Calculated properties

r²SCAN + SOC run on La2MnN3 in Immm finished: magnetic anisotropy constant = 1.03 MJ/m³, magnetic anisotropy energy = 0.59 meV per magnetic atom
r²SCAN+rVV10 with HSE06 band edges run on Ta3Al2C(110) deposited on CaO(100), fit 2 (remark: this method failed a lab check: a barrier's change between two metals on one substrate) finished: electron barrier = 1.22 eV, hole barrier = 4.09 eV
r²SCAN run on CaScGa in P4/nmm finished: mean Bader basin volume (Ca) = 17.6 Å³, mean Bader basin volume (Sc) = 14.0 Å³, mean Bader basin volume (Ga) = 47.3 Å³
HSE run on amorphous WO (atomic ratio W:O = 25:75), holes trapped by the film itself, mean over sites (remark: this method missed its lab check; a learned potential made the glass) finished: vertical level above valence band (charge +1 to 0) = 2.89 eV, vertical level below conduction band (charge +1 to 0) = 0.88 eV
HSE run on AlCu2Ir in F-43m finished: volume = 12.9 Å³ per atom
r²SCAN run on Ti4C3N in Pm-3m finished: highest phonon frequency = 758 cm-1, mean phonon frequency = 438 cm-1, Debye temperature of the mean phonon frequency = 841 K, widest phonon gap = 23 cm-1, zero point energy = 81.5 meV/atom, isochoric specific heat at 298 K = 0.570 J/(g K)
r²SCAN run on SnCdCu2S2Se2 in C2 finished: lattice constant a = 12.51 Å, lattice constant b = 5.706 Å, lattice constant c = 5.722 Å, density = 5.282 g/cm³, mean distance to the nearest neighbour = 2.381 Å, β of the conventional cell = 116.7 °
vdW-DF-cx run on Bi4Sb3Te in Pm finished: density = 8.60 g/cm³, states at Fermi level = 0.53 per eV per atom
dielectric-dependent PBE0 run on a-Si0.7Sc0.3O1.13N0.48/GaN stack (remark: a learned potential made the glass) finished: theoretical insulator gap = 6.16 eV
r²SCAN run on In4ZnY5 in P4/mmm finished: elastic constant (C11) = 82.7 GPa, elastic constant (C12) = 51.9 GPa, elastic constant (C13) = 54.8 GPa, elastic constant (C33) = 79.5 GPa, elastic constant (C44) = 51.6 GPa, elastic constant (C66) = 51.3 GPa
r²SCAN+rVV10 run on BaHCl3 in P2_1/c finished: hole mass (at 20° from c) = 3.8 m_e, hole mass (at 20° from the normal to the bc plane) = 6.9 m_e, hole mass (along b) = 11 m_e
r²SCAN run on In2Pd4Ba3 in C2/m finished: volume = 27.4 Å³ per atom
r²SCAN+rVV10 run on C22H22Ag2N8O6S2 in P-1 finished: hole mass (at 8° from b) = 7.7 m_e, hole mass (at 7° from the normal to the ab plane) = 16 m_e, hole mass (at 5° from the normal to the bc plane) = 43 m_e
r²SCAN with HSE06 band edges run on TbTaO4 in C2/c, interstitial H (remark: 4f levels left out) finished: transition level above valence band (+1/-1) = 4.03 eV, transition level below conduction band (+1/-1) = 1.67 eV
r²SCAN run on Zn6Mg3Sr2 in Cmmm finished: absorption of a small sphere in water (400 to 700 nm) = 23 μm²/μm³, absorption of a small sphere in water (700 to 1350 nm) = 3.9 μm²/μm³
BLYP run on GaHg2AgS4 in I-42m finished: lowest optical phonon at the zone centre (negative if imaginary) = 24.93 cm⁻¹